Experimental results

| compound | Sommerfeld coefficient [mJ/(mol K²)], lab-measured |
|---|---|
| YbAgCu4 | 250.2 |
| CeOs2 (Fd-3m, MgCu2 type) | 24 |
| YbB12 (approximate; Kondo insulator, T-linear term in insulating state) | 4 |
| C48Cs | 7.8 |
| Fe (α) | 4.98 |
| Cr | 1.55 |
| YPd3 (polycrystal) | 3.48 |
| WC (hexagonal) | 0.79 |